| Formula | Space group | Case | expt. | Theory | Remark | Result |
|---|---|---|---|---|---|---|
| MnZnF4 | Pnc2 | neutral F vacancy (next to 1 Mn and 2 Zn), 24-atom cell | - | r2SCAN0 | not the ground state | theoretical electronic gap between occupied and empty levels 2.161 eV; cell spin magnetic moment 19 Bohr magnetons; largest local magnetic moment (spin contribution) 4.484 Bohr magnetons |
| MgNb2O6 (magnesium niobate) | Pbcn | - | - | DFT (r2SCAN) | - | lattice thermal conductivity along the a axis at room temperature from the Boltzmann transport equation with r2SCAN 5.25 W/(m·K); phonon thermal conductivity along b at room temperature from r²SCAN Boltzmann transport calculations 4.95 W/(m·K); c-axis lattice thermal conductivity at room temperature from the Boltzmann transport equation with r2SCAN 8.18 W/(m·K); mean free path above which phonons carry half of the heat at room temperature (Boltzmann transport, r²SCAN) 36.4 nm; isotopically pure average lattice thermal conductivity at room temperature (r2SCAN, BTE) 6.17 W/(m·K); relative weight of four-phonon processes in the scattering of heat-conducting phonons at room temperature (r2SCAN Boltzmann transport) 3.3 % |
| La2Rh5InB2 | P4/mbm | - | - | DFT (r2SCAN) | metallic, and in good metals electrons carry most of the heat | Pugh ratio (K/G) 2.89; longitudinal speed of sound 4.79 km s⁻¹; shear wave velocity 2.33 km s⁻¹; mean sound velocity vm 2.62 km s⁻¹; ΘD 310 K; minimum lattice thermal conductivity κ_min 0.83 W/(m·K) |
| D022 Pd3Ta | I4/mmm | - | - | DFT (r2SCAN) | - | closest Pd–Pd contact distance 2.75 angstrom; nearest-neighbour bond length d(Ta–Pd) 2.75 angstrom |
| BaPdSe2O6 | C2/c | - | - | DFT (r2SCAN) | - | ε_inf 3.61; ionic part of the relative permittivity 4.20; optical index n 1.90; birefringence Δn 0.350; sub-bandgap reflectance 0.096; electronic polarisability 19.2 Å³ per formula unit |
| Ca7SCl12 | R-3 | - | - | r2SCAN+SOC | - | spin-orbit splitting energy Δ0 of the valence band 0.070 eV; hole-band spin splitting 0.00 meV; valence-band spin-splitting coefficient α 0.00 eV Å; conduction-band spin splitting Δc 0.00 meV; SOC-induced spin-splitting parameter α (conduction band) 0.00 eV Å |
| CoCaSi2O6 | C2/c | - | - | r2SCAN+U | - | root-mean-square displacement of Ca along one axis at 0 K 0.049 angstrom; root-mean-square displacement of Co along one axis at 0 K 0.040 angstrom; root-mean-square displacement of Si along one axis at 0 K 0.040 angstrom; root-mean-square displacement of O along one axis at 0 K 0.055 angstrom |
| ZnCoMn | I4mm | - | - | r2SCAN+SOC | - | Co orbital moment for magnetization along the c axis 0.046 Bohr magnetons; mL(Co) with spins along the a direction 0.055 Bohr magnetons |
| Pt4ZrSc5 | P4/mmm | - | - | DFT (r2SCAN) | - | Sc-3d N(EF) per eV per Sc atom 0.55; Zr-4d N(EF) per eV per Zr atom 1.19; Pt-5d N(EF) per eV per Pt atom 0.21 |
| ZnAuTi6 | Pm-3 | - | - | DFT (r2SCAN) | - | G 68.4 GPa; tensile modulus 174 GPa; Poisson's coefficient ν 0.27; D_calc 7.00 g/cc; bulk modulus of elasticity 129 GPa; A^U 0.06 |
| Ba2GaSe4 | P21/c | - | - | r2SCAN+rVV10 | - | CBM effective mass 0.72 m0 |
| Tl5Te2Cl | I4/mcm | - | formation enthalpy -377.1 kJ/mol (298 K, EMF) | r2SCAN+rVV10 | - | E above hull 8 meV atom⁻¹; cohesive energy per atom 2.81 eV/atom; D_calc 8.51 g/cc; formation enthalpy with spin-orbit coupling -0.487 eV/atom |
| SnMoF6 | C2/m | - | - | r2SCAN+U | - | Weiss temperature θW 0.072 K |
| Pd3Sr2 | Immm | - | - | DFT (r2SCAN) | - | average partial charge on strontium by Bader partitioning 1.33 e; average partial charge on palladium by Bader partitioning -0.88 e |
| Sn4RhNi2 | R-3m | - | - | DFT (r2SCAN) | - | Sn 5p PDOS per atom integrated over occupied states 2.6; occupied Sn 5p band centre relative to EF -3.53 eV |
| InAu4 | Imma | - | - | DFT (r2SCAN) | - | Au-5d N(EF) per eV per Au atom 0.078; In-5s N(EF) per eV per In atom 0.13; In-5p N(EF) per eV per In atom 0.39 |
| ScLaSrGeO6 | R3 | - | - | DFT (r2SCAN) | - | formation energy from the elements -3.2 eV/atom |
| Ru2TiO6 | P-421m | - | - | DFT (r2SCAN) | - | average volume per atom 10 Å3/atom |
| SrCaTe2 | P4/mmm | at 600 K | - | r2SCAN+rVV10 | - | phononic part of the thermal conductivity 3.5 W/(m·K); phonon thermal conductivity of the isotopically pure crystal 3.5 W/(m·K); lattice thermal conductivity κL for 100 nm grains 2.5 W/(m·K); thermal diffusivity of the lattice 2.9 mm²/s; volumetric heat capacity at constant volume 1.19 MJ/(m³ K); heat-capacity-weighted anharmonic linewidth (% of frequency) 4.0 |
| calcite-type zinc carbonate | - | (10-14) face | - | DFT (r2SCAN) | - | surface formation energy 0.5 J/m2 |
| C8H6N2S6 | P21/c | - | - | r2SCAN+rVV10 shifted to the HSE06 gap | - | principal refractive index at 589 nm (axis inclined 14° to c) 2.03; index of refraction along b at a wavelength of 589 nm 1.46; index of refraction at 20° to the a-axis for a wavelength of 589 nm 1.83 |
| huttonite (thorium silicate) | - | - | - | DFT (r2SCAN) | - | G 71 GPa; tensile modulus 187 GPa |
| MnCuAl2 | P4/mmm | - | - | DFT (r2SCAN) | - | normalized volume derivative of the magnetic moment, (V/M)(dM/dV) 1.06; bulk modulus of elasticity 115 GPa |
| Pd(111)/PbO(001) | - | - | - | r2SCAN+rVV10 | - | interfacial separation 2.36 angstrom |